Computed values

1. Fr3PtH5 in P4/mbm: r2SCAN+rVV10 in-plane electron effective mass m*ab 0.83 m_0, electron effective mass along the c axis 0.63 m_0
2. Ba2PtAuZn in P2_1/m: DFT-r2SCAN L* value 72, CIE a* 2, b* 4, CIELAB chroma C* 4
3. C3H4N2S in Pbca: r2SCAN+rVV10 shifted to the HSE06 gap direct optical absorption onset E_onset at 1 μm⁻¹ 4.39 eV, computed onset energy in excess of the band gap Eg 0.12 eV, direct optical absorption onset E_onset at 10 μm⁻¹ 4.51 eV, coefficient of direct absorption for 589 nm light 0.00 per μm, ideal solar conversion efficiency of a 0.5 micron thick PV cell without phonon-assisted absorption 0.0 %
4. TiRu2 in Fd-3m: AM05 heat of formation -0.13 eV per atom
5. MgGa2GeN4 in I-42m, Li_{Mg} defect: DFT-HSE06 (remark: further charges may be stable) E(0/1-) - E_VBM 0.72 eV, E_CBM - E(0/1-) 2.71 eV
6. Cu5FeO4 in P-1: DFT-HSE06 computed bandgap 2.02 eV
7. Nb21S8(110) slab in I4/m, outermost layer Nb, subsurface S and, on the other side, outermost layer S, subsurface Nb and NbS: DFT-r2SCAN surface energy averaged over both terminations 1.67 J m-2, average tensile surface stress (τ11 + τ22)/2 2.5 N/m
8. Sr6CaZr(BO3)6 in R-3, N on O's site, site 18f at 0.04 0.16 0.38: r2SCAN with HSE06 band edges zero-phonon line for electron capture in charge state 0 3.82 eV, relaxation energy for electron capture in charge state 0 1.36 eV, mean phonon energy ħω for electron capture at q = 0 77 meV, lower bound on the HR factor for electron capture at charge 0 17.5, luminescence peak if a centre of charge 0 captures an electron radiatively 2.47 eV
9. Cu2In2SiS6 in Cc: DFT-r2SCAN high-frequency dielectric constant ε∞ 7.32, lattice contribution to the static dielectric constant 4.69, refraction index 2.71, n_max − n_min 0.079, optical reflectivity at photon energies below Eg 0.212, αel 37.0 Å³ per formula unit
10. Mg2AuInSe4 in I-42m: r2SCAN+rVV10 and r2SCAN peak center of the strongest Raman line 165 cm^-1, percentage share of the strongest Raman line in the spectrum's area 30, Raman efficiency (strongest line) 2600 ×10⁻⁹ per cm per sr, sum of the scattering efficiencies of all Raman lines 8800 ×10⁻⁹ per cm per sr, mean optical dielectric constant 6.63
11. InSbS3 in Pnma, S vacancy, site 4c at 0.0 0.25 0.88, in the growth that favours it most: r2SCAN+rVV10 with HSE06 band edges (remark: further charges may be stable) defect formation energy at the valence band maximum (q = +2) -1.33 eV, defect formation energy at the valence band maximum (q = 0) 1.92 eV, defect formation energy at the valence band maximum (q = -1) 4.26 eV, defect formation energy at the valence band maximum (q = -2) 6.27 eV
12. Ba4UPu3O12 in P-1: r2SCAN+U absolute value of the spin moment μS at the U site (SOC included) 0.86 Bohr magnetons, total spin mag. moment incl. SO coupling 13.48 μB per formula unit